Formula; Symmetry; Method; Remark; Result
NiCoSi; P4/nmm; PBEsol+SOC; -; net magnetic moment 0.37 μB per formula unit
half-Heusler DyPtSb; -; r2SCAN; other calculations of this phase find no net moment; total spin moment 4.93 μB/formula unit
SbO2(OH)·H2O; P21; r²SCAN+rVV10; -; magnetic moment 0.00 μB per formula unit
cubic LaW4O12; Im-3m; r2SCAN; -; net magnetic moment 0.00 μB/formula unit